First-principles data

crystal	symmetry	functional	remark	result
BaPt₂Cu₄	No. 139	DFT (r2SCAN)	-	volume of the unit cell (Z = 2) 227.6 Å³
InHCl	I4/mmm	DFT (r2SCAN)	doubtful: two programs disagree under PBEsol	volume of the unit cell 324.9 Å³; number of atoms in the cell 12; volume per atom 27.07 Å³
RbMgSb	No. 129	PBEsol+D3(BJ)	-	volume of the unit cell (Z = 2) 187.9 Å³
KBaFe₄As₄	No. 12	DFT (PBEsol)	-	volume of the unit cell 379.9 Å³; number of atoms in the cell 20
Ti3SiO8	C2/m	PET-OMat-S+D3(BJ) (machine-learned potential)	-	volume of the unit cell (Z = 2) 235.4 Å³
AuCu₅Sn₂	No. 25	DFT (PBEsol)	-	volume of the unit cell 117.6 Å³; number of formula units Z 1; volume per atom 14.71 Å³
Bi2SbSe3	P3m1	PBE+D3(BJ)	-	volume of the unit cell 339.2 Å³; number of formula units Z 2; volume per atom 28.27 Å³
La₂YIn₉	No. 123	DFT (r2SCAN)	-	volume of the unit cell 315.0 Å³; number of formula units Z 1
LiSm	No. 221	DFT (r2SCAN)	-	volume of the unit cell (Z = 1) 54.78 Å³
CsRbMg₂Bi₂	No. 99	DFT (r2SCAN)	-	volume of the unit cell (6 atoms) 225.4 Å³
Ru₂CoAl₃	No. 123	DFT (PBEsol)	-	volume of the unit cell (6 atoms) 75.63 Å³
KNaAl₂S₄	No. 82	HSEsol	-	volume of the unit cell (16 atoms) 372.6 Å³; volume per atom 23.29 Å³